Calculated properties

Q: What does r2SCAN meta-GGA give for Ba2Zn3Sn4Ge (P-4m2)?
A: The unscreened Drude plasma energy is 4.76 eV, the minimum Drude plasma frequency over polarization directions is 0.96 eV, the lowest plasmon frequency is 11.51 eV, the total solar absorptance of an opaque surface is 40 %, the T<sub>vis</sub> of a 10 nm film is 20 % and the hyperbolic bandwidth is 0.32 eV.

Task: estimate the r2SCAN meta-GGA result for orthorhombic LaPdAu<sub>2</sub> intermetallic (Pmmn).
Answer: unscreened Drude plasma energy 4.22 eV, minimum Drude plasma frequency over polarization directions 3.60 eV, lowest plasmon frequency 11.70 eV, −ε<sub>1</sub>/ε<sub>2</sub> at 633 nm 0.10, total solar absorptance of an opaque surface 47 % and T<sub>vis</sub> of a 10 nm film 35 %

Q: What does r2SCAN+rVV10 give for tetragonal HgBi<sub>2</sub> intermetallic (I4/mmm)?
A: The unscreened Drude plasma energy is 8.21 eV, the minimum Drude plasma frequency over polarization directions is 7.20 eV, the lowest plasmon frequency is 11.03 eV, the −ε<sub>1</sub>/ε<sub>2</sub> at 633 nm is 0.76, the total solar absorptance of an opaque surface is 22 % and the T<sub>vis</sub> of a 10 nm film is 24 %.

Q: What does r2SCAN meta-GGA give for SrPtAsO6 (P312)?
A: The unscreened Drude plasma energy is 0.57 eV, the minimum Drude plasma frequency over polarization directions is 0.40 eV, the lowest plasmon frequency is 1.00 eV, the width Δ(ħω) of the transparency band above the plasmon is 0.00 eV, the total solar absorptance of an opaque surface is 85 % and the T<sub>vis</sub> of a 10 nm film is 90 %.

Q: What does r2SCAN meta-GGA give for Y6Rh2Sn (Immm)?
A: The unscreened Drude plasma energy is 1.72 eV, the minimum Drude plasma frequency over polarization directions is 1.51 eV, the lowest plasmon frequency is 12.78 eV, the total solar absorptance of an opaque surface is 46 %, the T<sub>vis</sub> of a 10 nm film is 25 % and the hyperbolic bandwidth is 0.00 eV.

Q: What does r2SCAN meta-GGA give for cubic nickel titanium germanide Ni<sub>2</sub>TiGe (Fm-3m)?
A: The unscreened Drude plasma energy is 3.76 eV, the lowest plasmon frequency is 16.73 eV, the total solar absorptance of an opaque surface is 51 %, the T<sub>vis</sub> of a 10 nm film is 24 % and the average interband ε₂ between 800 and 2500 nm is 21.

Task: estimate the r2SCAN meta-GGA result for orthorhombic W<sub>3</sub>Rh<sub>2</sub>Ir<sub>3</sub> intermetallic (Immm).
Answer: unscreened Drude plasma energy 5.30 eV, minimum Drude plasma frequency over polarization directions 4.10 eV, total solar absorptance of an opaque surface 34 %, T<sub>vis</sub> of a 10 nm film 10 %, hyperbolic bandwidth 0.00 eV and average interband ε₂ between 800 and 2500 nm 58

Task: estimate the r2SCAN+rVV10 result for orthorhombic barium copper antimonide Ba<sub>2</sub>CuSb<sub>3</sub> (Fmmm).
Answer: unscreened Drude plasma energy 2.44 eV, minimum Drude plasma frequency over polarization directions 1.15 eV, lowest plasmon frequency 10.80 eV, total solar absorptance of an opaque surface 56 %, T<sub>vis</sub> of a 10 nm film 32 % and hyperbolic bandwidth 0.00 eV

Q: What does r2SCAN meta-GGA give for cubic YPdCuSn intermetallic (F-43m)?
A: The unscreened Drude plasma energy is 4.56 eV, the lowest plasmon frequency is 13.41 eV, the −ε<sub>1</sub>/ε<sub>2</sub> at 633 nm is 0.34, the total solar absorptance of an opaque surface is 44 %, the T<sub>vis</sub> of a 10 nm film is 30 % and the average interband ε₂ between 800 and 2500 nm is 19.

Q: What does r2SCAN meta-GGA give for Sc6GaP2S3 (C2/m)?
A: The unscreened Drude plasma energy is 3.33 eV, the minimum Drude plasma frequency over polarization directions is 3.10 eV, the lowest plasmon frequency is 18.16 eV, the total solar absorptance of an opaque surface is 55 %, the T<sub>vis</sub> of a 10 nm film is 44 % and the hyperbolic bandwidth is 0.00 eV.

Q: What does r2SCAN meta-GGA give for orthorhombic Y<sub>6</sub>Mg<sub>5</sub>Bi intermetallic (Immm)?
A: The unscreened Drude plasma energy is 2.60 eV, the minimum Drude plasma frequency over polarization directions is 2.13 eV, the lowest plasmon frequency is 11.83 eV, the −ε<sub>1</sub>/ε<sub>2</sub> at 633 nm is 0.18, the total solar absorptance of an opaque surface is 44 % and the T<sub>vis</sub> of a 10 nm film is 26 %.

Q: What does r2SCAN meta-GGA give for cubic YZrAl<sub>4</sub> intermetallic (F-43m)?
A: The unscreened Drude plasma energy is 2.78 eV, the lowest plasmon frequency is 15.43 eV, the total solar absorptance of an opaque surface is 42 %, the T<sub>vis</sub> of a 10 nm film is 15 % and the average interband ε₂ between 800 and 2500 nm is 32.